At the DFT (r2SCAN) level, monoclinic Ni₈Ge₃O₁₂(AsO₄) [Pm] shows a volume of the conventional unit cell (28 atoms) of 280.8 Å³.
At the DFT-PBE level, TbMg7 [Im-3m] shows a cell volume (16 atoms) of 390.9 Å³.
At the PET-OMat-S (machine-learned potential) level, PtCd2 [Fm-3m] shows a conventional cell volume of 270.2 Å³, a number of formula units Z of 4 and a volume per atom of 22.52 Å³.
According to r2SCAN+rVV10, monoclinic Cd₂PCl₂ [P2₁/c] has a cell volume V (Z = 4) of 471.0 Å³.
At the PET-MAD-S 1.6 (machine-learned potential) level, smithsonite (ZnCO3) [R-3c] shows a cell volume V (hexagonal axes, 30 atoms) of 280.1 Å³ and a volume per atom of 9.338 Å³.
At the DFT-PBEsol level, hexagonal LiO [P63/mmc] shows a unit cell volume of 63.93 Å³ and a number of atoms in the cell of 8.
According to r2SCAN+rVV10, HfSnPt2S8 [P2/m] has a conventional cell volume of 250.8 Å³, a number of atoms in the cell of 12 and a volume per atom of 20.90 Å³.
At the DFT (r2SCAN) level, orthorhombic Ni₂GeP [Pbcm] shows a cell volume (Z = 4) of 207.4 Å³.
According to DFT (r2SCAN), Ga4NP2As [I-42m] has a cell volume (16 atoms) of 289.8 Å³.
At the DFT (r2SCAN) level, MgHfAl4 [F-43m] shows a unit cell volume of 421.7 Å³ and a number of atoms in the cell of 24.
According to DFT (LDA), cubic HgPb₃Te₄ [Pm3̄m] has a unit-cell volume of 248.1 Å³, a number of formula units Z of 1 and a volume per atom of 31.01 Å³.
According to PET-OMAD-S (machine-learned potential), trigonal ZrWC [P3m1] has a unit-cell volume (Z = 1) of 42.16 Å³.
At the DFT-PBEsol level, zinc blende BP [F4̄3m] shows a volume of the unit cell of 92.41 Å³ and a number of formula units Z of 4.
According to DFT-PBEsol, A7 Sb has a unit cell volume (hexagonal axes, 6 atoms) of 179.0 Å³ and a volume per atom of 29.83 Å³.
At the DFT (r2SCAN) level, tetragonal TiTaV₂Ge₂ [P4mm] shows a unit cell volume of 90.43 Å³ and a number of formula units Z of 1.
At the DFT-PBEsol level, rock salt ScAs shows a volume of the unit cell (Z = 4) of 158.5 Å³ and a volume per atom of 19.82 Å³.
According to PBEsol+D3, spinel CdAl₂S₄ [Fd3̄m] has a volume of the conventional unit cell of 1053 Å³, a number of formula units Z of 8 and a volume per atom of 18.80 Å³.
At the DFT (r2SCAN) level, rock salt ScN [Fm3̄m] shows a unit cell volume of 91.73 Å³ and a number of atoms in the cell of 8.
At the r2SCAN+rVV10 level, monoclinic PuCl₅ [C2/c] shows a cell volume (24 atoms) of 680.4 Å³.
According to hybrid DFT (HSE06), Ti2CoN [Cmcm] has a unit cell volume (16 atoms) of 179.1 Å³ and a volume per atom of 11.20 Å³.
At the DFT-PBE level, hexagonal Zn₂InGaO₅ [P6₃/mmc] shows a conventional cell volume of 220.8 Å³, a number of atoms in the cell of 18 and a volume per atom of 12.27 Å³.
According to PET-OMat-S (machine-learned potential), cubic ordered GaSb₀.₇₅P₀.₂₅ [P4̄3m] has a conventional cell volume (8 atoms) of 220.6 Å³.
According to hybrid DFT (HSE06), Ni3Al3Si [R-3m] has a conventional cell volume (hexagonal axes, 21 atoms) of 267.4 Å³.
At the r2SCAN+rVV10 level, MnC12N4H8Se2Cl2 [P-1] shows a unit-cell volume of 349.7 Å³ and a number of formula units Z of 1.
At the hybrid DFT (HSE06) level, rhombohedral ordered Cs₀.₂Rb₀.₈I [R3̄m] shows a volume of the conventional unit cell (hexagonal axes, 30 atoms) of 1594 Å³.
At the rVV10 level, simple cubic Ge shows a conventional cell volume (1 atom) of 20.20 Å³.
According to DFT (r2SCAN), Lu2Y3Ge5 [Cmcm] has a cell volume V (Z = 4) of 881.2 Å³.
At the DFT (r2SCAN) level, VMnRuSi [F-43m] shows a cell volume of 191.4 Å³ and a number of atoms in the cell of 16.
At the PET-OMat-S (machine-learned potential) level, tetragonal CrCo₄Ga₃ [P4/mmm] shows a unit-cell volume (Z = 1) of 95.20 Å³.
At the DFT (r2SCAN) level, orthorhombic KBiTi₂O₆ [Pmm2] shows a conventional cell volume of 130.8 Å³ and a number of formula units Z of 1.
At the DFT (r2SCAN) level, orthorhombic Ti₂PtN [Cmcm] shows a unit-cell volume (Z = 4) of 202.1 Å³.
According to hybrid DFT (HSE06), triclinic Rb₂SnTe₃ [P1̄] has a conventional cell volume of 552.1 Å³, a number of formula units Z of 2 and a volume per atom of 46.01 Å³.